{"formula": "La3N4Th", "sg": "No. 160", "xc": "DFT-r2SCAN", "unit cell volume (hexagonal axes) [Å³]": 438.5, "number of formula units Z": 3}
{"formula": "TiNi3", "sg": "Pmmn", "xc": "DFT-PBEsol", "cell volume (8 atoms) [Å³]": 90.54}
{"formula": "WTiSiGe3", "sg": "C2", "xc": "PET-OMAD-S (machine-learned potential)", "cell volume V [Å³]": 176.9, "number of atoms in the cell": 12}
{"formula": "C14 Fe2Sc", "sg": "No. 194", "xc": "r2SCAN+D4", "unit-cell volume [Å³]": 173.5, "number of formula units Z": 4, "volume per atom [Å³]": 14.46}
{"formula": "Ir3Mo", "sg": "No. 221", "xc": "MACE-MPA-0 (machine-learned potential)", "cell volume (Z = 1) [Å³]": 58.27}
{"formula": "Fe3Se4", "sg": "No. 227", "xc": "DFT-r2SCAN", "conventional cell volume [Å³]": 1132, "number of formula units Z": 8}
{"formula": "rock-salt MgS", "xc": "DFT-PBE", "volume of the unit cell (Z = 4) [Å³]": 142.5}
{"formula": "AlAs2Sb", "sg": "No. 156", "xc": "DFT-PBEsol", "unit-cell volume (4 atoms) [Å³]": 104.3, "volume per atom [Å³]": 26.07}